## Ba<sub>2</sub>K<sub>2</sub>NpO<sub>6</sub> (space group C2/m)
r2SCAN meta-GGA results
shortest Np–O distance: 2.06 Å
shortest Ba–O distance: 2.63 Å
shortest K–O distance: 2.71 Å